Crystal & Space group & Functional & Cell volume [Å³] & Number of formula units Z & Volume per atom [Å³] \\
\hline
orthorhombic SnI$_{2}$Cl$_{6}$ & Imm2 & rev-vdW-DF2 & 689.4 & 2 & 38.30 \\